Simulation summary

Formula & Symmetry & Case & Functional & Valence-band deformation potential [eV] \\
\hline
Al2BiP & I-42d & - & strained cells' levels (r2SCAN, without spin-orbit coupling) & 1.7 \\
orthorhombic perovskite bismuth indate & Pna2$_{1}$ & - & strained cells' levels (r2SCAN, without spin-orbit coupling) & 1.7 \\
BaSn$_{5}$S$_{6}$ & P2$_{1}$ & temperature: 600, bands: hse06, carriers: holes, doping: 19 & strained cells' levels (r2SCAN, without spin-orbit coupling) & 1.9 \\
CsSnAs & P63mc & temperature: 600, bands: hse06, carriers: holes, doping: 19 & strained cells' levels (r2SCAN, without spin-orbit coupling) & 1.2 \\
YTa$_{3}$S$_{6}$ & P6$_{3}$22 & temperature: 900, bands: hse06, carriers: holes, doping: 19 & strained cells' levels (r2SCAN, without spin-orbit coupling) & 3.5 \\
Cu$_{2}$HfSe$_{3}$ & C2/m & temperature: 600, bands: hse06, carriers: holes, doping: 19 & strained cells' levels (r2SCAN, without spin-orbit coupling) & 2.1 \\
rutile GeO2 & P42/mnm & - & strained cells' levels (r2SCAN, without spin-orbit coupling) & 0.4 \\
SnGe$_{2}$O$_{6}$ & C2/c & - & strained cells' levels (r2SCAN, without spin-orbit coupling) & 1.3 \\
ZnBe$_{2}$Te$_{3}$ & Imm2 & temperature: 600, bands: hse06, carriers: holes, doping: 19 & strained cells' levels (r2SCAN, without spin-orbit coupling) & 2.7 \\
zirconium nitride fluoride & P2$_{1}$/c & - & strained cells' levels (r2SCAN, without spin-orbit coupling) & 2.9 \\
Ag$_{2}$ZnSiTe$_{4}$ & I$\bar{4}$2m & temperature: 600, bands: hse06, carriers: holes, doping: 19 & strained cells' levels (r2SCAN, without spin-orbit coupling) & 2.6 \\